Calculated properties

r2SCAN with HSE06 band edges predicts that a vacant N site in Al$_{17}$O$_{21}$N$_{3}$ (space group P1) (on the 1a site, fractional coordinates 0.86, 0.09, 0.84) (remark: further charges may be stable) has a PL FWHM (300 K, electron capture, initial charge +2) of 0.79 eV.
r2SCAN with HSE06 band edges predicts that a vacant La site in ZnLa$_{2}$BaO$_{5}$ (space group I4/mcm) (remark: further charges may be stable) has a PL FWHM (300 K, electron capture, initial charge -2) of 0.59 eV.
r2SCAN with HSE06 band edges gives a substitutional F impurity at the Cl site in Hg$_{2}$P$_{3}$Cl (space group C2/c) a FWHM at 300 K of the luminescence from hole capture by a centre of charge -2 of 0.41 eV.
r2SCAN with HSE06 band edges predicts that a substitutional C impurity at the N site in disilicon dinitride oxide (space group Cmc2$_{1}$) has a PL FWHM (300 K, electron capture, initial charge 0) of 0.74 eV.